Crystal  Symmetry  Theory  Result
TaNb2O7F  Cmmm  HSE06  volume of the conventional unit cell 263.1 Å³; number of atoms in the cell 22
ordered In0.5Ga0.5N  P4/mmm  r2SCAN+rVV10  volume of the conventional unit cell (4 atoms) 44.66 Å³